1. GdZnGa (P63/mmc), 155Gd Mössbauer spectrum: DFT-r2SCAN δ(Gd) relative to the SmPd3 source 0.49 mm/s, Gd quadrupole coupling constant -1.63 mm/s, main component Vzz of the EFG tensor at Gd -3.70 ×10²¹ V/m², quadrupole asymmetry parameter for gadolinium 0.00
2. trigonal Gd2SiAt2 (No. 164), 155Gd Mössbauer parameters: r²SCAN+rVV10 δ(Gd) relative to the SmPd3 source 0.50 mm/s, Gd quadrupole coupling constant 0.06 mm/s, main component Vzz of the EFG tensor at Gd 0.134 ×10²¹ V/m², quadrupole asymmetry parameter for gadolinium 0.83